Zr2PN (P63/mmc) was studied in DFT (PBEsol), where its net magnetisation per formula unit equals 0.00 Bohr magnetons. Ti3N4 (P63/m) was studied in DFT (PBE), where its net magnetic moment equals 0.00 μB/formula unit. CaCoSi3 (I4mm) was studied in DFT (r2SCAN), where its net moment equals 0.00 μB/formula unit. Within DFT (PBE), CaZrSi2O7 (C2) is found to have a total magnetic moment of 0.00 μB/formula unit. Within BEEF-vdW, TiMnSb (Pnma) (remark: doubtful) is found to have a magnetic moment of 2.04 μB per formula unit. Within DFT (r2SCAN), GaAl2N3 (Cmc21) is found to have a total spin moment of 0.00 μB/formula unit. BiPtNbO5 (Pm) was studied in r2SCAN+rVV10, where its total spin moment per formula unit equals 0.00 μB. SrCuBiTe (P4/nmm) was studied in DFT (PBE), where its magnetic moment equals 0.00 μB/formula unit. Within DFT (r2SCAN), FeCoPt2 (P4/mmm) is found to have a net magnetic moment of 6.0 μB/formula unit. Within r2SCAN+rVV10, SiPCl (R3m) is found to have a net magnetic moment of 0.00 μB/formula unit. CeFe2Si2 (I4/mmm) was studied in DFT (r2SCAN), where its total magnetic moment equals 5.9 μB per formula unit. CsZr9Se12 (P-62m) was studied in DFT (r2SCAN), where its magnetic moment per formula unit equals 0.00 μB. LaMgVO5 (P21/c) was studied in r2SCAN+U, where its total magnetic moment equals 0.00 μB per formula unit. HgCTe (Pmma) was studied in r2SCAN+rVV10, where its total magnetic moment equals 0.00 μB per formula unit. Within r2SCAN+U, Ca7Cu8NiO16 (Fmm2) is found to have a total magnetic moment per formula unit of 0.00 μB. Pb2V2O7 (Imma) was studied in PBE+U, where its net magnetic moment equals 0.00 μB per formula unit.